formula & symmetry & theory & remark & result \\
\hline
Mg₂SeTe & P4/mmm, No. 123 & GGA-PBEsol & - & volume of the unit cell (4 atoms) 92.51 Å³ \\
LiBiO₂(OH)₂ & C2/c, No. 15 & r²SCAN+rVV10 & - & volume of the unit cell 335.4 Å³; number of atoms in the cell 32; volume per atom 10.48 Å³ \\
Zr2CuZn & Fm-3m & r²SCAN & - & volume of the unit cell 286.6 Å³; number of formula units Z 4 \\
LaMoB₄ & Pbam, No. 55 & r²SCAN & - & volume of the unit cell (Z = 4) 278.4 Å³; volume per atom 11.60 Å³ \\
Pt3Hg2Pb & P6/mmm & r²SCAN & - & volume of the unit cell 128.2 Å³; number of formula units Z 1 \\
Ga₂Al₂AsP₃ & Fmm2, No. 42 & SevenNet-l3i5 (machine-learned potential) & - & volume of the unit cell 685.8 Å³; number of atoms in the cell 32 \\
CaH₄As₂O₈ & P1̄, No. 2 & r²SCAN+rVV10 & - & volume of the unit cell (30 atoms) 317.4 Å³ \\
CrFeB8 & C2/m & PET-OMat-S (machine-learned potential) & - & volume of the unit cell 147.0 Å³; number of atoms in the cell 20 \\
Ag2GeSeS2 & Cmc21 & r²SCAN+rVV10 & - & volume of the unit cell 554.4 Å³; number of formula units Z 4 \\
Y₂ZrO₅ & P1̄, No. 2 & LDA & - & volume of the unit cell (Z = 4) 412.5 Å³ \\
NaLa₂Lu₃ & P6̄m2, No. 187 & r²SCAN & - & volume of the unit cell (6 atoms) 199.1 Å³ \\
InB3P2As2 & Cm & PET-OMAD-S (machine-learned potential) & - & volume of the unit cell (Z = 2) 247.8 Å³; volume per atom 15.49 Å³ \\
Zn₃GeO & Pm3̄m, No. 221 & LDA & - & volume of the unit cell 69.03 Å³; number of formula units Z 1 \\
Sr₃Cr₂O₈ & R3̄m, No. 166 & PBE0 & - & volume of the unit cell (hexagonal axes, 39 atoms) 541.3 Å³ \\
KAsGeO & R3m, No. 160 & MACE-MPA-0 (machine-learned potential) & doubtful: it relaxed to a cell whose proportions differ from the given one's by over 8% & volume of the unit cell (hexagonal axes) 427.8 Å³; number of atoms in the cell 12 \\
wurtzite ZnO & P6₃mc, No. 186 & WC & - & volume of the unit cell 47.56 Å³; number of atoms in the cell 4 \\
CdZnO₂ & R3m, No. 160 & PET-OMat-S (machine-learned potential) & - & volume of the unit cell (hexagonal axes) 175.2 Å³; number of atoms in the cell 12 \\
1T-GeTe₂ & P3̄m1, No. 164 & r²SCAN+D4 & - & volume of the unit cell 85.68 Å³; number of atoms in the cell 3; volume per atom 28.56 Å³ \\
Gd₂Fe₂Ru₃Ga₉ & I4/mmm, No. 139 & r²SCAN & - & volume of the unit cell (32 atoms) 501.8 Å³ \\
PbSnS₂ & C2/m, No. 12 & MACE-MPA-0 (machine-learned potential) & - & volume of the unit cell 209.4 Å³; number of atoms in the cell 8 \\
In₇P₅Sb₂ & R3m, No. 160 & r²SCAN+D4 & - & volume of the unit cell (hexagonal axes) 1176 Å³; number of formula units Z 3 \\
RbInH₄ & I4̄m2, No. 119 & GGA-PBEsol & - & volume of the unit cell (12 atoms) 216.1 Å³; volume per atom 18.01 Å³ \\
RhBi3 & Pnma & r²SCAN & - & volume of the unit cell 443.7 Å³; number of formula units Z 4; volume per atom 27.73 Å³ \\
K₃Sc₂MoO₆ & C2/m, No. 12 & r²SCAN+U & - & volume of the unit cell (24 atoms) 327.8 Å³; volume per atom 13.66 Å³ \\